Simulation summary

We ran r²SCAN+rVV10 on K<sub>3</sub>Ce<sub>2</sub>AcSe<sub>6</sub> [No. 12] and found that its cell volume V is 769.7 Å³ and its number of formula units Z is 2.